Simulation summary

Task: estimate the r2SCAN result for Mg₂CuGa intermetallic in Cmcm, No. 63.
Answer: resistivity–mean free path product along the worst axis 34.1 ×10⁻¹⁶ Ω m²

Task: estimate the r²SCAN+rVV10 with HSE06 band edges result for an In-on-Cd substitution in AgCuCdSiTe₄ in I-4, No. 82.
Answer: zero-phonon line energy E_ZPL for capture of a hole by the defect with charge 0 1.00 eV, relaxation energy for hole capture in charge state 0 0.21 eV, mean phonon energy ħω for hole capture at q = 0 20 meV, lower bound on the HR factor for hole capture at charge 0 10.3, classical activation energy for non-radiative capture of a hole by the defect with charge 0 0.76 eV and emission peak energy for radiative hole capture in charge state 0 0.80 eV

Q: What does r²SCAN+rVV10 give for Mo2Se3S in P-6m2?
A: The principal component of the electric field gradient at the sulfur site is -5.95 ×10²¹ V/m², the sulfur electric field gradient (EFG) asymmetry parameter is 0.00, the absolute value of the nuclear quadrupole coupling constant of sulfur is 9.98 MHz and the highest ν_NQR(S) is 4.99 MHz.

Q: What does r²SCAN+U give for manganese vanadium oxide (Mn₂VO₅) in C2/c, No. 15 (at T = 600 K)?
A: The 50% quantile of the κL-weighted phonon frequency distribution for a 100 nm grain size is 99 cm^-1 and the 90% quantile of the κL-weighted phonon frequency distribution for a 100 nm grain size is 370 cm^-1.